Computed values

Q: What does r2SCAN+U give for SrMg14NiO16 (strontium magnesium nickel oxide) in #123?
A: The calculated band gap is 3.32 eV.

Task: estimate the r2SCAN result for BaLaAlO4 (barium lanthanum aluminum oxide) in #19.
Answer: calculated band gap 5.04 eV

Task: estimate the HSE12s result for Au4Pd4Ge (gold palladium germanide) in #139.
Answer: calculated band gap 0.00 eV

Task: estimate the HSE06 result for Na2AgPS4 in #31.
Answer: calculated band gap 3.03 eV